Computed values

DFT-r2SCAN gives α-Bi2Ti4O11 an elastic constant (C46) of 2.3 GPa.
DFT-r2SCAN predicts that ScAgCuIn intermetallic (F-43m) (+2% (001) biaxial strain, out-of-plane dimension fixed) (remark: without LO-TO splitting) has a highest zone-center phonon of 200 cm-1.
r2SCAN+rVV10 with HSE06 band edges gives O on As's site in Cd2SnSiAs4 (I-4) (in the growth that favours it most) (remark: further charges may be stable) a formation energy with Fermi level in mid gap of 2.45 eV.
DFT-r2SCAN gives Y2CuGe4O12 (P-1) a mean on site force constant (Y) of 239 N/m, a mean on site force constant (Cu) of 206 N/m, a mean on site force constant (Ge) of 582 N/m and a mean on site force constant (O) of 268 N/m.
DFT-HSE06 gives AgAsSe3F6 (C2/m) a theoretical least direct gap of 2.77 eV and a theoretical band gap with spin-orbit coupling of 2.71 eV.
r2SCAN+rVV10 gives CaCdCl4 (calcium cadmium chloride) (P2/m) a nearest neighbours (Cd–Cl) of 2.65 Å and a nearest neighbours (Ca–Cl) of 2.72 Å.
DFT-HSE06 gives a (100) surface slab of Ta3W2Mo intermetallic (thickness: approx. 8 Å, indexing: ordered cell) a density of states within about 0.2 eV of the Fermi level of 0.665 states/eV per atom.
HSE06+D3 gives a freestanding sheet of W2S3Se (Pc) (N = 2 layers) a theoretical band gap of 1.87 eV.
DFT-r2SCAN predicts that a (0001)-oriented Sc2AsSe surface (R-3m) (terminated by a half layer of Se, with Sc beneath) has a surface energy of 1.16 J/m2.
DFT-r2SCAN gives Sc3FeGe3 (scandium iron germanide) (C2/m) a mean Bader basin volume (Sc) of 12.0 Å³, a mean Bader basin volume (Fe) of 15.4 Å³ and a mean Bader basin volume (Ge) of 24.8 Å³.
r2SCAN+rVV10 with HSE06 band edges gives Se on Ga's site in BaGa2Se4 (Cccm) a unpaired electrons (charge +1) of 0.00, a unpaired electrons (charge 0) of 1, a unpaired electrons (charge -1) of 0.00, a unpaired electrons (charge -2) of 1 and a unpaired electrons (charge -3) of 0.00.
AM05 predicts that Ta3Zr2Fe2 intermetallic (C2/m) (+2.4% (001) biaxial strain) has a density of states within about 0.2 eV of the Fermi level of 1.034 states/eV per atom.